Calculated properties

La12MgNi5 [Immm] was studied in r2SCAN meta-GGA, where its enthalpy of formation equals -0.20 eV/atom.